yttrium cobalt antimonide (Y5Co2Sb) in Fmmm; DFT-r2SCAN; energy above the convex hull 39 meV atom⁻¹; cohesive energy (E_coh) 4.47 eV/atom; electronic density of states at the Fermi level N(E_F) 0.51 per eV per atom; bare Sommerfeld coefficient 9.68 mJ/(mol K²); density 5.72 g cm⁻³; formation energy per atom including spin-orbit coupling -0.397 eV/atom
Y-Pt-Al compound Y11Pt4Al9 in Cmmm; DFT-r2SCAN; energy above the convex hull 37 meV atom⁻¹; cohesive energy (E_coh) 4.98 eV/atom; electronic density of states at the Fermi level N(E_F) 0.44 per eV per atom; bare Sommerfeld coefficient 24.7 mJ/(mol K²); density 6.11 g cm⁻³; formation energy per atom including spin-orbit coupling -0.786 eV/atom
alpha-Na3SbS4; DFT-r2SCAN; 50 K vibrational entropy 40.0 J/(mol K); 100 K vibrational entropy 109.6 J/(mol K); 200 K vibrational entropy 215.2 J/(mol K); 298 K vibrational entropy 287.2 J/(mol K); 600 K vibrational entropy 421.6 J/(mol K); 1000 K vibrational entropy 522.4 J/(mol K)
Ni4As3SeS4 in R3; DFT-r2SCAN; energy above the convex hull 29 meV atom⁻¹; cohesive energy (E_coh) 3.82 eV/atom; electronic density of states at the Fermi level N(E_F) 0.31 per eV per atom; bare Sommerfeld coefficient 8.9 mJ/(mol K²); density 5.90 g cm⁻³
TbSb3Se6 in P2_1/m; r2SCAN+rVV10, harmonic, at constant volume; C_v (r2SCAN, harmonic, T = 298 K) 241 J/(mol K)
Au7Zn2Ga in C2/c; DFT-r2SCAN; energy above the convex hull 30 meV atom⁻¹; cohesive energy (E_coh) 3.11 eV/atom; electronic density of states at the Fermi level N(E_F) 0.27 per eV per atom; bare Sommerfeld coefficient 6.3 mJ/(mol K²); density 15.66 g cm⁻³; formation energy per atom including spin-orbit coupling -0.138 eV/atom
Sr3CaRhO6 in R-3c; DFT-r2SCAN; 50 K vibrational entropy 14 J/(mol K); 100 K vibrational entropy 62 J/(mol K); 200 K vibrational entropy 164 J/(mol K); 298 K vibrational entropy 249 J/(mol K); 600 K vibrational entropy 422 J/(mol K); 1000 K vibrational entropy 559 J/(mol K)
cobalt silicide (Co5Si) in P-62m; PBEsol+DMFT; Sommerfeld coefficient 45.606 mJ/(mol K²)
Ti-Nb compound Ti8Nb in I4/mmm; DFT-r2SCAN; energy above the convex hull 94 meV atom⁻¹; cohesive energy (E_coh) 4.78 eV/atom; electronic density of states at the Fermi level N(E_F) 1.50 per eV per atom; bare Sommerfeld coefficient 31.86 mJ/(mol K²); density 5.04 g cm⁻³
PdAu2Sn4 in R-3m; DFT-r2SCAN; energy above the convex hull 45 meV atom⁻¹; cohesive energy (E_coh) 3.61 eV/atom; electronic density of states at the Fermi level N(E_F) 0.43 per eV per atom; bare Sommerfeld coefficient 7.14 mJ/(mol K²); density 10.06 g cm⁻³; formation energy per atom including spin-orbit coupling -0.191 eV/atom
Ag9In4 with 7 of 36 Ag atoms replaced by Zn and 2 of 16 In atoms by Bi; DFT-r2SCAN (remark: it fails the test of stability); volume change relative to the constituent elements -5.36 %; formation enthalpy -0.0082 eV/atom; energy above the convex hull of competing phases 0.0407 eV/atom
calcium copper indium germanide (Ca3CuIn3Ge2) in P-62m; DFT-r2SCAN; energy above the convex hull 20 meV atom⁻¹; cohesive energy (E_coh) 3.35 eV/atom; electronic density of states at the Fermi level N(E_F) 0.20 per eV per atom; bare Sommerfeld coefficient 4.23 mJ/(mol K²); density 5.43 g cm⁻³